Simulation summary

crystal, symmetry, theory, surface energy [J/m²]
TiTaN2 (001), P4/mmm, r2SCAN meta-GGA, 1.48
CaIr3B2 (21-30), P6/mmm, r2SCAN meta-GGA, 2.39